{"formula": "Ni2Co2Cr", "sg": "C2/m, No. 12", "xc": "DFT-LDA", "remark": "doubtful", "density of states within about 0.4 eV of the Fermi energy [states/eV per atom]": 1.427, "spin polarization P close to the Fermi level [%]": -30.35, "largest local magnetic moment (spin contribution) [Bohr magnetons]": 1.158}
{"formula": "Mo4WNb3", "sg": "P4/mmm, No. 123", "case": "Bi_W center, 1 in 4", "xc": "hybrid DFT (HSE06)", "density of states within about 0.4 eV of the Fermi energy [states/eV per atom]": 0.552}